DFT results

crystal  symmetry  method  result
Na4Y3InSe8  R-3m  r2SCAN+rVV10  average Bader volume of Na 9.5 Å^3; average Bader volume of Y 15.0 Å^3; average Bader volume of In 17.0 Å^3; average Bader volume of Se 37.2 Å^3
C14 Laves phase TbRe2  -  DFT-r2SCAN  average Bader volume of Tb 15.4 Å^3; average Bader volume of Re 20.2 Å^3
Y4NiTe2Se  P2/m, no. 10  r2SCAN+rVV10  average Bader volume of Y 16.8 Å^3; average Bader volume of Ni 30.7 Å^3; average Bader volume of Te 39.8 Å^3; average Bader volume of Se 31.8 Å^3
FrCuVF6  Imma, no. 74  r2SCAN+U  average Bader volume of Fr 40.7 Å^3; average Bader volume of Cu 8.7 Å^3; average Bader volume of V 7.7 Å^3; average Bader volume of F 14.2 Å^3
K2CeAcO4  P2/m  r2SCAN+U  average Bader volume of K 20.3 Å^3; average Bader volume of Ce 19.0 Å^3; average Bader volume of Ac 22.4 Å^3; average Bader volume of O 17.7 Å^3
ScHfIrPt  F-43m  DFT-r2SCAN  average Bader volume of Sc 9.7 Å^3; average Bader volume of Hf 12.8 Å^3; average Bader volume of Ir 24.3 Å^3; average Bader volume of Pt 23.4 Å^3
Mg5Pd  Pmma  DFT-r2SCAN  average Bader volume of Mg 14.1 Å^3; average Bader volume of Pd 52.1 Å^3
K2Pb(SeO4)2  R-3m, no. 166  DFT-r2SCAN  average Bader volume of K 18.1 Å^3; average Bader volume of Pb 21.4 Å^3; average Bader volume of Se 8.1 Å^3; average Bader volume of O 15.6 Å^3
FrMnF4  P4/n, no. 85  r2SCAN+U  average Bader volume of Fr 36.5 Å^3; average Bader volume of Mn 7.8 Å^3; average Bader volume of F 14.9 Å^3
C12H10CoKN10  C2/c, no. 15  r2SCAN+rVV10  average Bader volume of K 21.1 Å^3; average Bader volume of Co 7.7 Å^3; average Bader volume of C 10.2 Å^3; average Bader volume of N 19.3 Å^3; average Bader volume of H 4.3 Å^3
C8H14N4OS  P-1, no. 2  r2SCAN+rVV10  average Bader volume of C 8.2 Å^3; average Bader volume of H 6.0 Å^3; average Bader volume of O 16.6 Å^3; average Bader volume of N 13.4 Å^3; average Bader volume of S 23.8 Å^3
Sc6Ga2ON  Fm-3m, no. 225  DFT-r2SCAN  average Bader volume of Sc 12.0 Å^3; average Bader volume of Ga 33.7 Å^3; average Bader volume of O 12.0 Å^3; average Bader volume of N 13.8 Å^3
RbGeVSe3  P21/m  r2SCAN+rVV10  average Bader volume of Rb 27.8 Å^3; average Bader volume of Ge 18.1 Å^3; average Bader volume of V 10.8 Å^3; average Bader volume of Se 32.2 Å^3
Sr2Cu(HSeO3)2(SeO3)2  P-1, no. 2  r2SCAN+U  average Bader volume of Sr 16.6 Å^3; average Bader volume of Cu 11.8 Å^3; average Bader volume of H 1.9 Å^3; average Bader volume of Se 16.6 Å^3; average Bader volume of O 15.0 Å^3
Sc4IrZn2Ga  R-3m  DFT-r2SCAN  average Bader volume of Sc 11.3 Å^3; average Bader volume of Ir 30.4 Å^3; average Bader volume of Zn 20.7 Å^3; average Bader volume of Ga 26.1 Å^3
La3Ir2Sn7  Cmmm, no. 65  DFT-r2SCAN  average Bader volume of La 23.8 Å^3; average Bader volume of Ir 26.2 Å^3; average Bader volume of Sn 26.5 Å^3
La2FeIrSi4  Amm2, no. 38  DFT-r2SCAN  average Bader volume of La 20.9 Å^3; average Bader volume of Fe 13.5 Å^3; average Bader volume of Ir 23.3 Å^3; average Bader volume of Si 17.7 Å^3
La3Pd3Zn  Cmcm, no. 63  DFT-r2SCAN  average Bader volume of La 23.8 Å^3; average Bader volume of Pd 25.3 Å^3; average Bader volume of Zn 19.5 Å^3
Y8Ru3Au2  Cmmm, no. 65  DFT-r2SCAN  average Bader volume of Y 18.3 Å^3; average Bader volume of Ru 33.5 Å^3; average Bader volume of Au 41.7 Å^3
BaPbGeS4  P2_1/m, no. 11  r2SCAN+rVV10  average Bader volume of Ba 26.9 Å^3; average Bader volume of Pb 24.1 Å^3; average Bader volume of Ge 12.0 Å^3; average Bader volume of S 30.0 Å^3
CuMn5(PO4)6  P1  r2SCAN+U  average Bader volume of Cu 8.7 Å^3; average Bader volume of Mn 8.5 Å^3; average Bader volume of P 2.8 Å^3; average Bader volume of O 14.6 Å^3
EuMn4Al8  I4/mmm  DFT-r2SCAN  average Bader volume of Eu 18.6 Å^3; average Bader volume of Mn 17.4 Å^3; average Bader volume of Al 14.9 Å^3
RbKHgCl4  P2_1/m, no. 11  r2SCAN+rVV10  average Bader volume of Rb 28.4 Å^3; average Bader volume of K 21.3 Å^3; average Bader volume of Hg 23.8 Å^3; average Bader volume of Cl 35.2 Å^3
Ba10Ge7O3  P-6m2, no. 187  DFT-r2SCAN  average Bader volume of Ba 30.7 Å^3; average Bader volume of Ge 34.3 Å^3; average Bader volume of O 20.0 Å^3